First-principles data

Within DFT-PBEsol, PdRh2Ti (space group P4/mmm) is found to have a cell volume of 55.70 Å³, a number of atoms in the cell of 4 and a volume per atom of 13.93 Å³.

Within DFT-PBE, Ca3GeO (space group Pnma) is found to have a cell volume of 426.2 Å³, a number of atoms in the cell of 20 and a volume per atom of 21.31 Å³.

SnZnAsSb (space group R3m) was studied in TM, where its cell volume (hexagonal axes, 12 atoms) equals 329.6 Å³.

Within DFT (r2SCAN), V2BaO6 (space group C2/m) is found to have a cell volume of 302.2 Å³ and a number of atoms in the cell of 18.

Within r2SCAN+rVV10, KAs2O3I (space group R3m) is found to have a cell volume (hexagonal axes, Z = 3) of 453.6 Å³ and a volume per atom of 21.60 Å³.

Within PBEsol+U, Hg6S5Se (space group Pmm2) is found to have a cell volume (12 atoms) of 313.0 Å³.

Within MS-B86bl, InPtTiLi (space group F-43m) is found to have a cell volume of 253.8 Å³, a number of atoms in the cell of 16 and a volume per atom of 15.86 Å³.

Ga2Zn3Sc2 (space group C2/m) was studied in DFT (r2SCAN), where its cell volume (Z = 2) equals 237.6 Å³ and its volume per atom equals 16.97 Å³.

Ta3CsO8 (space group Cmcm) was studied in hybrid DFT (HSE06), where its cell volume (48 atoms) equals 791.5 Å³.

Within SOGGA11, Ca2SnSiP4 (space group I-4) (remark: doubtful: it relaxed to a cell whose proportions differ from the given one's by over 8%) is found to have a cell volume of 376.2 Å³, a number of atoms in the cell of 16 and a volume per atom of 23.51 Å³.

ordered FeAs0.25P0.75 (space group Pm) was studied in DFT (r2SCAN), where its cell volume equals 95.76 Å³, its number of atoms in the cell equals 8 and its volume per atom equals 11.97 Å³.

Bi2Sb2SeTe5 (space group Cm) was studied in r2SCAN+D3(BJ), where its cell volume (20 atoms) equals 654.5 Å³.

CsCl-type RuAl was studied in rev-vdW-DF2, where its cell volume equals 26.75 Å³ and its number of atoms in the cell equals 2.

B19 PdTi was studied in DFT-PBEsol, where its cell volume equals 60.37 Å³ and its number of atoms in the cell equals 4.

Within DFT (r2SCAN), Hf4PdAu (space group P4/mmm) is found to have a cell volume (6 atoms) of 118.7 Å³.

Zr7Hf2Sc (space group Immm) was studied in DFT (r2SCAN), where its cell volume (Z = 2) equals 462.8 Å³.

Within PET-OMAD-S (machine-learned potential), AlIn5P3As3 (space group P3m1) is found to have a cell volume (Z = 1) of 310.8 Å³ and a volume per atom of 25.90 Å³.

Within PET-OMAD-S (machine-learned potential), Zr2HfN3 (space group P-6m2) is found to have a cell volume of 139.2 Å³ and a number of atoms in the cell of 12.

PbSiO3 (space group P2/c) was studied in DFT (r2SCAN), where its cell volume equals 898.2 Å³, its number of formula units Z equals 12 and its volume per atom equals 14.97 Å³.

Within r2SCAN+D4, laitakarite (Bi4Se2S) is found to have a cell volume (hexagonal axes) of 634.8 Å³ and a number of formula units Z of 3.

Zn2SrCl5F (space group Cm) was studied in SevenNet-0+D3(BJ) (machine-learned potential), where its cell volume equals 475.3 Å³, its number of atoms in the cell equals 18 and its volume per atom equals 26.41 Å³.

Zn8PdTi2 (space group C2/m) was studied in DFT (r2SCAN), where its cell volume equals 318.6 Å³ and its number of formula units Z equals 2.

PbIBr (space group Pnma) was studied in r2SCAN+rVV10, where its cell volume (Z = 4) equals 392.6 Å³.

Within DFT (r2SCAN), SnNiHf4 (space group P4/mcc) is found to have a cell volume of 241.6 Å³ and a number of atoms in the cell of 12.

Within PET-OMAD-S (machine-learned potential), IrAsSe (space group P213) is found to have a cell volume of 209.8 Å³, a number of atoms in the cell of 12 and a volume per atom of 17.48 Å³.

Within hybrid DFT (HSE06), Hg2PoTe (space group P4/mmm) is found to have a cell volume of 116.7 Å³ and a number of formula units Z of 1.

Ag3LiCs2Cl4I2 (space group P1) was studied in DFT-PBEsol, where its cell volume equals 378.9 Å³ and its number of formula units Z equals 1.

Hg4MgSe2Te3 (space group R3m) was studied in HISS, where its cell volume (hexagonal axes) equals 959.8 Å³ and its number of atoms in the cell equals 30.

GaAlIn3As5 (space group Cm) was studied in PET-MAD-S 1.6 (machine-learned potential), where its cell volume (20 atoms) equals 521.3 Å³ and its volume per atom equals 26.07 Å³.

Within MACE-MPA-0 (machine-learned potential), SnGeSi (space group Imm2) is found to have a cell volume of 307.2 Å³ and a number of formula units Z of 4.

Ta3In (space group Pm-3n) was studied in MACE-MPA-0 (machine-learned potential), where its cell volume (Z = 2) equals 149.0 Å³.

Within DFT (LDA), Pt2CdSe3 (space group P-3m1) is found to have a cell volume of 239.9 Å³ and a number of formula units Z of 2.